Simulation summary

compound  space group  system  method  remark  result
NiGaB2O6  #2  -  r2SCAN+U  -  average Bader volume of Ni 7.6 Å³; average Bader volume of Ga 6.9 Å³; average Bader volume of B 1.4 Å³; average Bader volume of O 11.3 Å³
C16H15ClN2O6  #2  -  r2SCAN+rVV10  -  density of states effective mass for electrons 5.1 m_0; effective density of states at the conduction band edge at 300 K 2.9e+20 per cm³; energy difference between the first and second conduction bands 0.09 eV; hole eff. mass 7.2 m_0; valence band DOS mass 6.0 m_0; N_v at 300 K 3.7e+20 per cm³
Mn3Sb5O9I3  #2  -  r2SCAN+U+rVV10 shifted to the HSE06 gap  -  photon energy hν at the 1 per micron onset of direct absorption 3.32 eV; calculated absorption threshold measured from the band-gap energy 0.13 eV; photon energy hν at the 10 per micron onset of direct absorption 3.70 eV; coefficient of direct absorption for 589 nm light 0.00 per μm; ideal solar conversion efficiency of a 0.5 micron thick PV cell without phonon-assisted absorption 2.0 %
Au2SbAsS4  P1  -1% biaxial strain in the (010) plane  WC  -  calculated minimum direct band gap 1.489 eV
BaNi2P2  I4/mmm  at 3 GPa  PBEsol  -  min. optical phonon freq. at Γ (imag. as negative) 110.8 1/cm
MnBaCsS4  #11  -  HSE06  -  calculated E_g 1.30 eV
RhNiNb2  #123  -  r2SCAN  -  shear modulus μ 65.7 GPa; elastic modulus (E) 179 GPa; Poisson's ratio (μ) 0.36; ρ_calc 9.72 g/cm³; bulk modulus under hydrostatic loading 219 GPa; universal elastic anisotropy (A_U) 3.7
Ga3RbF8  #129  -  G0W0 from r2SCAN  -  calculated E_g,dir − E_g (G0W0, no excitonic effects) 0.07 eV
Al2MgSiN4  #31  -  r2SCAN  -  ρ_calc 3.22 g/cm³; energy above the convex hull of competing phases 4 meV per atom; cohesive energy (E_coh) 5.59 eV per atom
ZnAg2Ba3  #123  -  r2SCAN  -  principal EFG component V_zz at the Ag site -1.39 ×10²¹ V/m²; EFG asymmetry parameter η at the Ag site 0.00; principal EFG component V_zz at the Zn site 0.89 ×10²¹ V/m²; EFG asymmetry parameter η at the Zn site 0.00; magnitude of C_Q(Zn) 2.63 MHz; Zn NQR frequency ν_NQR (highest line) 0.790 MHz
RuMnV6  #123  -  r2SCAN  -  formation energy -0.20 eV per atom
SrRu2Ge2  Fddd  -  HSE06  -  calculated E_g 0.00 eV
MgZn2(AsO4)2  P21/c  (011) surface  r2SCAN  -  surface energy per unit area 0.56 J m⁻²
Bi2ErO4Cl  #123  Er vacancy (VEr)  r2SCAN with HSE06 band edges  further charges may be stable  no-phonon line energy for electron trapping by the defect in charge state -2 1.33 eV; relaxation energy E_rel (electron capture, initial charge -2) 1.00 eV; average phonon energy ⟨ħω⟩ for electron trapping at a defect of charge -2 39 meV; lower-bound estimate of the Huang–Rhys parameter S for electron trapping in charge state -2 25.6; classical ΔE_b for nonradiative electron capture at charge -2 0.03 eV
GaCl2I  #12  at 3 GPa  LDA  without LO-TO splitting  maximum zone-center phonon frequency (no LO-TO splitting) 423 1/cm
Sr2Zn2As3  C2/m  interstitial H  r2SCAN with HSE06 band edges  -  (+/−) charge transition level above the VBM 0.22 eV; (+/−) charge transition level below the CBM 0.43 eV
CaAg2F12  P-4m2  -  HSE06  -  calculated minimum direct band gap 2.93 eV; calculated band gap including spin-orbit coupling 2.89 eV
Pd2PtMn  #123  Co replacing Mn (CoMn), substitution level 1/8  PBEsol  -  ΔE_sub 0.99 eV
AgRb3S2  #167  -  r2SCAN+rVV10  -  principal EFG component V_zz at the S site 7.37 ×10²¹ V/m²; EFG asymmetry parameter η at the S site 0.00; magnitude of C_Q(S) 12.4 MHz; S NQR frequency ν_NQR (highest line) 6.18 MHz
Ag6NbTa2  #166  -  SOGGA  -  formation energy 0.24 eV per atom
TlAu5(10-10) slab  #191  -  r2SCAN  -  workfunction 4.19 eV
Ti6Mn5Fe  Immm  -  r2SCAN  -  site-resolved magnetic moment (Fe) 1.59 μB
Co12Yb2P7  #174  -  r2SCAN  -  real dielectric function ε_1(633 nm) 4.0; imaginary part of the dielectric constant at a wavelength of 633 nm 22
HgZn5O6  #12  -  r2SCAN  -  ρ_calc 8.126 g/cm³; mean nearest-neighbor separation 2.080 Å; a-axis length 5.412 Å; b-axis lattice constant 9.319 Å; lattice parameter c 5.386 Å; interaxial angle β in the conventional cell 110.3 °